With HSE, we obtain for Ag3Tl2BiO6 [C2/m, no. 12] a formation energy of -0.5 eV per atom.
Calculations on Ga2Sc4N3P3 [P3m1, no. 156] with GAM yield a formation energy of -0.5 eV per atom.